First-principles data

formula & symmetry & case & functional & remark & result & experiment \\
\hline
Rb$_2$SnBr$_2$Cl$_2$ & I4/mmm, no. 139 & - & r2SCAN+rVV10 shifted to the HSE06 gap & - & calculated absorption edge offset above E$_g$ 0.00 eV; α$_{direct}$ at λ = 589 nm 10 per μm; maximum theoretical PV efficiency for a 0.5-micrometer-thick absorber (direct absorption only) 24.7 % & - \\
CuIr$_2$O$_6$ & P321, no. 150 & - & HSE06 & - & calculated single-spin-channel band gap 1.31 eV & - \\
Bi$_2$InO$_6$ & P321, no. 150 & - & r²SCAN & - & Wulff shape elongation 1; flatness of the equilibrium crystal shape 1.264; fraction of the Wulff shape covered by the predominant {hkl} family 47 %; weighted surface energy of the Wulff shape 0.80 J/m2; nanoparticle formation energy (size 5 nm) -1.096 eV/atom; equilibrium crystal shape (ECS) sphericity Ψ 0.94 & - \\
C8H8AgF3N4O3S & P-1 & - & r2SCAN+rVV10 & - & 4d orbital population per Ag atom (occupied states) 9.8; centroid of the occupied Ag 4d PDOS (E$_{VBM}$ = 0) -1.86 eV; 2p orbital population per C atom (occupied states) 2.4; centroid of the occupied C 2p PDOS (E$_{VBM}$ = 0) -5.81 eV; 2p orbital population per O atom (occupied states) 4.8; centroid of the occupied O 2p PDOS (E$_{VBM}$ = 0) -3.67 eV & - \\
Ti4V & P-1 & - & r²SCAN & - & volume scaling exponent of the magnetic moment 3.85; B 110 GPa & - \\
quartz-type GeO$_2$ & - & germanium–oxygen divacancy (VGe–VO) & r²SCAN & the host may rearrange around v_Ge–v_O(0); v_Ge–v_O(0) may not be converged; v_Ge–v_O can rearrange into a lower defect & charge-state transition level (0/+) referenced to the VBM 1.26 eV; charge-state transition level (2-/0) referenced to the VBM 2.83 eV & - \\
rutile TiO$_2$ & P4$_2$/mnm, no. 136 & - & LAK & doubtful: it includes the strain energy of another functional's geometry & formation energy -3.40 eV/atom & formation enthalpy = -912 kJ/mol (rutile, 298 K) \\
Y$_2$NiFeO$_6$ & P2$_1$/c, no. 14 & - & r2SCAN+U & - & EFG V$_{zz}$ (Y) -6.79 ×10²¹ V/m²; quadrupole asymmetry parameter for yttrium 0.25; EFG V$_{zz}$ (Ni) 1.67 ×10²¹ V/m²; quadrupole asymmetry parameter for nickel 0.16; magnitude of C$_Q$(Ni) 6.55 MHz; Ni NQR frequency ν$_{NQR}$ (highest line) 3.29 MHz & - \\